Calculated properties

crystal	space group	case	functional	lowest optical phonon at the zone centre (negative if imaginary) [cm⁻¹]
NiGaO₃	P6₃/mmc, #194	-0.5% isotropic strain within the (112̄0) plane	r2SCAN	70.61
Co2Ge2STe3	R3m	-	SevenNet-0 (machine-learned potential)	21.25
CsLiNiF₆	P312, #149	-	r2SCAN	51.03
NiCu₃Ag₂	P3̄m1, #164	-	EAM (force field)	42.54